First-principles data

## B4NP2As in Pmm2
TM results
unit cell volume: 83.90 Å³
number of formula units Z: 1

## sodium metasilicate in Cmc21
r2SCAN+rVV10 results
unit cell volume: 300.5 Å³
number of atoms in the cell: 24

## Sc2MoS in R-3m
DFT-PBEsol results
unit cell volume (hexagonal axes, 12 atoms): 214.1 Å³

## Sn4TeS5 in Cm
r2SCAN+rVV10 results
unit cell volume (20 atoms): 496.8 Å³
volume per atom: 24.84 Å³